Ga3CoY4 (#25) by DFT-r2SCAN => density of states N(E) averaged over approximately E_F ± 0.4 eV 0.878 states/eV per atom
Mg4Sc5Al (P4/mmm), Mn substituting for Mg (14-fold site), 1 in 16 by DFT-PBEsol => density of states N(E) averaged over approximately E_F ± 0.4 eV 0.927 states/eV per atom
IrZrAs (#44), neutral Zr_As defect, 24-atom simulation cell by MS0 => density of states N(E) averaged over approximately E_F ± 0.4 eV 0.452 states/eV per atom
NbTaN2 (#150), neutral Ta_Nb defect (6-fold site), 36-atom simulation cell by r2SCAN-L => density of states N(E) averaged over approximately E_F ± 0.4 eV 0.122 states/eV per atom
In3Au3Ba (#59) by DFT-PBEsol => density of states N(E) averaged over approximately E_F ± 0.4 eV 0.393 states/eV per atom, polycrystalline Poisson's ratio ν (Hill average) 0.349, aggregate compressional wave velocity V_P 3.088 km s⁻¹, S-wave velocity of the polycrystalline material 1.486 km s⁻¹, Debye temperature from elastic constants 173.6 K
Cr3Si-type Nb3Si, Pd_Si defect, 1/8 substitution by HSEsol => density of states N(E) averaged over approximately E_F ± 0.4 eV 0.781 states/eV per atom
A15 W, Sn_W defect (14-fold site), 1/32 substitution by optB86b-vdW => density of states N(E) averaged over approximately E_F ± 0.4 eV 0.485 states/eV per atom
ZnSr3 (#123) by DFT-PBEsol => density of states N(E) averaged over approximately E_F ± 0.4 eV 0.992 states/eV per atom
U2Co2In (P4/mbm) by DFT-r2SCAN => density of states N(E) averaged over approximately E_F ± 0.4 eV 1.897 states/eV per atom
Pt4Rh4Mo (#139), neutral Rh_Pt defect, 27-atom simulation cell by r2SCAN+SOC => density of states N(E) averaged over approximately E_F ± 0.4 eV 0.943 states/eV per atom
MoW5N6 (#156), ε_biax = +1% in the (0001) plane by WC => density of states N(E) averaged over approximately E_F ± 0.4 eV 0.685 states/eV per atom
Mo4SiGe (#97) by DFT-HSE06 => density of states N(E) averaged over approximately E_F ± 0.4 eV 0.611 states/eV per atom, max. Γ phonon freq. (computed cell) 436.4 cm⁻¹, ΔH_mix relative to Mo2Si (I4/mcm) and Mo2Ge (I4/mcm) 15.52 meV per atom
TiHfN2 (#166), neutral Ti_Hf defect, 28-atom simulation cell by rev-vdW-DF2 => density of states N(E) averaged over approximately E_F ± 0.4 eV 0.414 states/eV per atom
GaCr2N (#160), non-spin-polarized by vdW-DF-C09 => density of states N(E) averaged over approximately E_F ± 0.4 eV 1.052 states/eV per atom
Ga3B4N6As (R3m) by DFT-PBEsol => density of states N(E) averaged over approximately E_F ± 0.4 eV 0.046 states/eV per atom
BiSnSc4N2 (#187), neutral Sn_Sc defect (site 1 of 2), 32-atom simulation cell by r2SCAN+SOC => density of states N(E) averaged over approximately E_F ± 0.4 eV 0.422 states/eV per atom
Ca6Pd2Ge (P31m), neutral C interstitial, 27-atom cell by mBEEF => density of states N(E) averaged over approximately E_F ± 0.4 eV 0.487 states/eV per atom
Ga2PdY3Mg3 (#157), neutral Ga_Mg defect, 27-atom simulation cell by DFT-HSE06 => density of states N(E) averaged over approximately E_F ± 0.4 eV 0.479 states/eV per atom
GaCoRhNb (#119), neutral V_Ga defect, 32-atom simulation cell by HSE12s => density of states N(E) averaged over approximately E_F ± 0.4 eV 0.296 states/eV per atom
Sn7Co2La3 (#10), Zn_Co defect, 1/4 substitution by vdW-DF-cx => density of states N(E) averaged over approximately E_F ± 0.4 eV 0.522 states/eV per atom
SrMg2Cu2Sn2 (R-3m), Ag substituting for Mg, 1 in 8 by SG4 => density of states N(E) averaged over approximately E_F ± 0.4 eV 0.244 states/eV per atom
Rh8IrRuV2 (#12) by DFT-r2SCAN => density of states N(E) averaged over approximately E_F ± 0.4 eV 0.886 states/eV per atom, modulus of rigidity (Hill average) 164.8 GPa, Hill-averaged Young's modulus 414.2 GPa, ΔH_mix relative to VIrRh4 (Cmmm) and VRuRh4 (Cmmm) -0.898 meV per atom, polycrystalline Poisson's ratio ν (Hill average) 0.257, aggregate compressional wave velocity V_P 6.368 km s⁻¹
RhIr4Y2B4 (#69), C_B defect, with 8.33% carbon by DFT-r2SCAN (remark: doubtful: the average over energy may be far from the value at the Fermi level itself, and can even change the other way) => density of states N(E) averaged over approximately E_F ± 0.4 eV 0.274 states/eV per atom
AgAuTi4 (#123) by TM => density of states N(E) averaged over approximately E_F ± 0.4 eV 0.731 states/eV per atom
Re3S3Se2Te (#8) by optB88-vdW => density of states N(E) averaged over approximately E_F ± 0.4 eV 0.411 states/eV per atom
Al2Au2Ba (#129) by DFT-PBEsol => density of states N(E) averaged over approximately E_F ± 0.4 eV 0.577 states/eV per atom
Mo2MgSi2 (#127), neutral O_i defect, 30-atom simulation cell by DFT-r2SCAN => density of states N(E) averaged over approximately E_F ± 0.4 eV 0.271 states/eV per atom
Sn2Nb2S7Se (#156), neutral V_S defect (site 6 of 7), 36-atom simulation cell by r2SCAN+D3(BJ) => density of states N(E) averaged over approximately E_F ± 0.4 eV 0.303 states/eV per atom
Ru2CaC2 (#139), neutral V_Ca defect, 25-atom simulation cell by r2SCAN+D3(BJ) => density of states N(E) averaged over approximately E_F ± 0.4 eV 0.403 states/eV per atom
Ni4Ti5P4 (#2) by BEEF-vdW => density of states N(E) averaged over approximately E_F ± 0.4 eV 0.709 states/eV per atom
TaMo3W2Al2 (I4mm) by LAK => density of states N(E) averaged over approximately E_F ± 0.4 eV 0.771 states/eV per atom
Al3Cu2CoCa3Sr3 (#8), 0.5 GPa by DFT-PBEsol => density of states N(E) averaged over approximately E_F ± 0.4 eV 0.876 states/eV per atom